Simulation summary

r2SCAN+rVV10 gives zinc blende ZnPo an electron density-of-states effective mass of 0.015 m_0, an electron effective density of states (Nc) at room temperature of 4.7e+16 per cm³, a CB1–CB2 separation of 4.26 eV, an effective mass of a hole (m*h) of 0.44 m_0, a mdh* of 1.4 m_0 and an effective valence band density of states (300 K) of 4.1e+19 per cm³.
r2SCAN+U predicts that Tl2PbNiF6 (Pmmn) has an electron density-of-states effective mass of 1.9 m_0, an electron effective density of states (Nc) at room temperature of 6.4e+19 per cm³, a ΔE to next CB (same spin) of 0.00 eV, an effective mass of a hole (m*h) of 1.9 m_0, a mdh* of 2.0 m_0 and an effective valence band density of states (300 K) of 7e+19 per cm³.
r2SCAN+rVV10 predicts that Cs3PrHo2S6 (C2/m) has an electron density-of-states effective mass of 1.2 m_0, an electron effective density of states (Nc) at room temperature of 3.2e+19 per cm³, a CB1–CB2 separation of 0.55 eV, an effective mass of a hole (m*h) of 1.0 m_0, a mdh* of 1.9 m_0 and an effective valence band density of states (300 K) of 6.5e+19 per cm³.
r²SCAN predicts that Ga2Al2GeO8 (C2/m) has an electron density-of-states effective mass of 0.34 m_0, an electron effective density of states (Nc) at room temperature of 5.1e+18 per cm³, a CB1–CB2 separation of 2.77 eV, an effective mass of a hole (m*h) of 5.7 m_0, a mdh* of 7.6 m_0 and an effective valence band density of states (300 K) of 5.3e+20 per cm³.
r²SCAN predicts that SnO(SeO3) (Ima2) has an electron density-of-states effective mass of 0.75 m_0, an electron effective density of states (Nc) at room temperature of 1.6e+19 per cm³, a CB1–CB2 separation of 1.59 eV, an effective mass of a hole (m*h) of 2.0 m_0, a mdh* of 5.9 m_0 and an effective valence band density of states (300 K) of 3.6e+20 per cm³.
r2SCAN+U predicts that BaMn3(P2O7)2 (P21/c) has an electron density-of-states effective mass of 0.31 m_0, an electron effective density of states (Nc) at room temperature of 4.2e+18 per cm³, a ΔE to next CB (same spin) of 0.89 eV, an absolute energy difference between the majority- and minority-spin conduction band edges of 0.21 eV, an effective mass of a hole (m*h) of 10 m_0 and a mdh* of 6.4 m_0.
r2SCAN+rVV10 gives C7H4ONBr (P21) an electron density-of-states effective mass of 8.9 m_0, an electron effective density of states (Nc) at room temperature of 6.7e+20 per cm³, a CB1–CB2 separation of 0.00 eV, an effective mass of a hole (m*h) of 15 m_0, a mdh* of 16 m_0 and an effective valence band density of states (300 K) of 1.5e+21 per cm³.
r²SCAN gives Cu3NbSe2S2 (Cmm2) an electron density-of-states effective mass of 2.0 m_0, an electron effective density of states (Nc) at room temperature of 7.4e+19 per cm³, a CB1–CB2 separation of 0.50 eV, an effective mass of a hole (m*h) of 0.90 m_0, a mdh* of 1.2 m_0 and an effective valence band density of states (300 K) of 3.3e+19 per cm³.